| crystal | space group | method | result |
|---|---|---|---|
| Cu3AsSeS3 | Cm | HSE06 + SOC | undoped Seebeck coefficient (300 K) -18 μV/K; undoped Seebeck coefficient (600 K) 4 μV/K; undoped Seebeck coefficient (900 K) 33 μV/K |
| Hf3Se2 | I4/mmm | PBEsol + SOC | plasma energy (a) 4.2 eV; plasma energy (c) 1.8 eV |
| C32H20N4 | P-1 | r2SCAN+rVV10 shifted to the HSE06 gap | refractive index at 589 nm (at 49° from c) 1.67; refractive index at 589 nm (at 44° from b) 2.00; refractive index at 589 nm (at 41° from c) 3.21 |
| CePt2Ge2 | P4/nmm | DFT (r2SCAN) | mean Bader charge (Ce) 1.64 e; mean Bader charge (Pt) -1.12 e; mean Bader charge (Ge) 0.30 e |